Formula; Symmetry; Functional; Result
Li3SbO4; No. 13; r2SCAN; "mean Bader charge (Li) 0.90 e; mean Bader charge (Sb) 3.00 e; mean Bader charge (O) -1.43 e"
Cs2BaPu3O12; No. 2; r2SCAN+U; "mean Bader charge (Cs) 0.91 e; mean Bader charge (Ba) 1.65 e; mean Bader charge (Pu) 2.76 e; mean Bader charge (O) -0.98 e"
Sc2Mn4Ni3C3; No. 15; r2SCAN; "mean Bader charge (Sc) 1.66 e; mean Bader charge (Mn) 0.79 e; mean Bader charge (Ni) -0.68 e; mean Bader charge (C) -1.48 e"
Hf3Rh2CuGaAl2; No. 38; r2SCAN; "mean Bader charge (Hf) 1.61 e; mean Bader charge (Rh) -2.31 e; mean Bader charge (Cu) -2.01 e; mean Bader charge (Ga) -0.36 e; mean Bader charge (Al) 1.07 e"
ZrZnGa; No. 187; r2SCAN; "mean Bader charge (Zr) 1.34 e; mean Bader charge (Zn) -0.57 e; mean Bader charge (Ga) -0.76 e"
La2MgRh3P4; P-4m2; r2SCAN; "mean Bader charge (La) 1.58 e; mean Bader charge (Mg) 1.62 e; mean Bader charge (Rh) -0.51 e; mean Bader charge (P) -0.82 e"
PaH3F9; No. 9; r2SCAN+rVV10; "mean Bader charge (Pa) 3.32 e; mean Bader charge (H) 0.76 e; mean Bader charge (F) -0.62 e"
Ba2CaSn6; P-3m1; r2SCAN; "mean Bader charge (Ba) 1.21 e; mean Bader charge (Ca) 1.34 e; mean Bader charge (Sn) -0.63 e"
SrRh2Ga2; Fddd; r2SCAN; "mean Bader charge (Sr) 1.44 e; mean Bader charge (Rh) -0.93 e; mean Bader charge (Ga) 0.21 e"
GaPSe4; No. 112; r2SCAN+rVV10; "mean Bader charge (Ga) 1.11 e; mean Bader charge (P) 0.48 e; mean Bader charge (Se) -0.40 e"
Rb3Au7; No. 65; r2SCAN; "mean Bader charge (Rb) 0.78 e; mean Bader charge (Au) -0.33 e"
CsH2ClF8; P-1; r2SCAN; "mean Bader charge (Cs) 0.96 e; mean Bader charge (H) 0.75 e; mean Bader charge (Cl) 1.88 e; mean Bader charge (F) -0.54 e"